| crystal | symmetry | system | theory | result |
|---|---|---|---|---|
| GaCa3O | Pm-3m, #221 | +1.6% (001) biaxial strain | LDA | density of states within about 0.2 eV of the Fermi level 0.753 states/eV per atom |
| Ru6TaW | P-6m2, #187 | - | GAM | density of states within about 0.2 eV of the Fermi level 1.414 states/eV per atom |
| Zn3Mo | Pmm2, #25 | - | vdW-DF-cx | density of states within about 0.2 eV of the Fermi level 0.383 states/eV per atom; mean Fermi velocity 4.315 10⁵ m/s |
| Ga4PNSb2 | Pmm2, #25 | - | mTASK | density of states within about 0.2 eV of the Fermi level 0.062 states/eV per atom |